Calculated properties

Task: estimate the PBEsol+DMFT result for Ni3Sb2 (Ibam, No. 72) (ε_biax = +2% in the (001) plane).
Answer: electronic heat capacity coefficient γ 6.380 mJ/(mol K²)

Task: estimate the PBEsol+DMFT result for a (0001)-oriented film of V3Ru2Fe2 (~12 Å thick, indexed on the ordered crystal's axes, outermost Fe replaced by Co).
Answer: electronic heat capacity coefficient γ 16.114 mJ/(mol K²)

Q: What does PBEsol+DMFT give for Ti3S3Se2Te (P3m1, No. 156)?
A: The electronic heat capacity coefficient γ is 10.377 mJ/(mol K²).

Q: What does PBEsol+DMFT give for Ti3Ir2Pt (P4/mmm, No. 123) (ε_biax = -1.2% in the (001) plane)?
A: The electronic heat capacity coefficient γ is 17.148 mJ/(mol K²).

Task: estimate the PBEsol+DMFT result for ScZr4TiPb4 (P4/m, No. 83).
Answer: electronic heat capacity coefficient γ 31.45 mJ/(mol K²)

Task: estimate the PBEsol+DMFT result for C16 FeZr2.
Answer: electronic heat capacity coefficient γ 7.512 mJ/(mol K²)

Q: What does PBEsol+DMFT give for Nb6WSi (Pm-3) (on the lattice of V6WSi)?
A: The electronic heat capacity coefficient γ is 11.136 mJ/(mol K²).

Task: estimate the PBEsol+DMFT result for W3Rh (Immm, No. 71) (keeping the W3Ag lattice).
Answer: electronic heat capacity coefficient γ 9.720 mJ/(mol K²)

Q: What does PBEsol+DMFT give for NbS (P-6m2, No. 187)?
A: The electronic heat capacity coefficient γ is 3.714 mJ/(mol K²).

Q: What does PBEsol+DMFT give for the (10-10) surface of Mg2NiSi (P63/mmc) (3.5 Å film)?
A: The electronic heat capacity coefficient γ is 4.732 mJ/(mol K²).

Task: estimate the PBEsol+DMFT result for WMn2Si(110) (Fm-3m, No. 225) (8.1 Å thick).
Answer: electronic heat capacity coefficient γ 22.148 mJ/(mol K²)

Q: What does PBEsol+DMFT give for Ti2CoPd2Si4 (P-3m1, No. 164) (uniaxially strained by +1.6% along [11-20], zero transverse strain)?
A: The electronic heat capacity coefficient γ is 19.539 mJ/(mol K²).